Computed values

NiAl (110)/TiSi2 (111) (C54 structure) / r²SCAN+rVV10 (remark: this method failed its lab check) / ideal work of separation (W_sep): 2.60 J m⁻² / W_adh (upper limit 2 × metal surface energy): 2.60 J m⁻² / contact angle: 73 °
CsTbS2 (R-3m) / r²SCAN+rVV10 / volume per atom: 28.8 Å³/atom
Sb2Se2Te (R-3m), under +1.5% shear between [11-20] and [0001] / r²SCAN+D3(BJ) (remark: without LO-TO splitting) / highest Γ-point phonon frequency: 197 cm⁻¹
As2Te3 (100) [C2/m]/Ba2CaWO6 (101) [I4/m] / r²SCAN+rVV10 / separation work: 0.451 J m⁻² / minimum distance across the interface d_min: 2.64 Å / dipole-induced potential shift at the interface: 1.55 eV
Ca3Si2O7 (Ima2) / r²SCAN / number of electrons in occupied 3p states per Si atom: 0.9 / centre of gravity of the occupied Si 3p states with respect to the top of the valence band: -3.45 eV / number of electrons in occupied 2p states per O atom: 5.3 / centre of gravity of the occupied O 2p states with respect to the top of the valence band: -1.88 eV
LN-type zinc tin trioxide / r²SCAN / volumetric mass density: 6.86 g/cc / cohesive energy Ec: 4.39 eV/atom
FeBe16Sn7Ge8As32 (P-4) / r²SCAN / maximum atomic magnetic moment μ_max: 3.39 μB / magnetic polarization J: 0.04 T / magnitude of the spin polarization at the Fermi level: 86 % / energy gain of the FM state over the most stable alternative spin configuration: 8 meV per magnetic atom
Ba3V2Se3S4 (P6_3) / r²SCAN+rVV10 / E_above_hull: 0.0 meV per atom / cohesive energy Ec: 4.84 eV/atom / volumetric mass density: 4.48 g/cc